Calculated properties

Within r2SCAN+D3(BJ), C7H8S in P21 (+3.6% biaxial strain in the (010) plane) is found to have a lattice constant a of 5.683 Å, a lattice constant b of 4.632 Å, a lattice constant c of 12.90 Å, a density of 1.223 g/cm³, a mean distance to the nearest neighbour of 1.137 Å and a shortest distance from H to its first shell of neighbours of 1.083 Å. Holes in the valence band of Ca2 Ge1 Se3 in Immm was studied in r2SCAN+SOC, where its Seebeck coefficient at 300 K (doping 1e+18 per cm³) equals 641 μV/K, its Seebeck coefficient at 300 K (doping 1e+19 per cm³) equals 443 μV/K, its Seebeck coefficient at 300 K (doping 1e+20 per cm³) equals 250 μV/K and its Seebeck coefficient at 300 K (doping 1e+21 per cm³) equals 65 μV/K. Within DFT (r2SCAN), VCoPt14 intermetallic in P4/mmm is found to have a mean Bader basin volume (V) of 8.9 Å³, a mean Bader basin volume (Co) of 9.7 Å³ and a mean Bader basin volume (Pt) of 15.8 Å³. Within DFT (r2SCAN), the dysprosium selenide DySe2 in P4/nmm is found to have a bulk modulus of 84 GPa. The (110) face of cesium silver scandium fluoride Cs2AgScF6 in Fm-3m was studied in DFT (r2SCAN), where its surface ionization energy equals 6.29 eV. Within r2SCAN+rVV10, a tetragonal Ti5Si4(001)/C15 MgCu2(100) junction is found to have a work of separation of 3.34 J/m², a shortest distance across of 2.31 Å and a contact potential of -0.64 eV. Within DFT (r2SCAN), the scandium cobalt ruthenium phosphide ScCo3Ru3P4 in P-6m2 is found to have a largest spin moment within a sphere of 0.76 μB. Within r2SCAN with HSE06 band edges, a vanadium interstitial in scheelite LuVO4 (in the growth limit that most favours this defect) is found to have a formation energy with Fermi level in mid gap of 0.22 eV.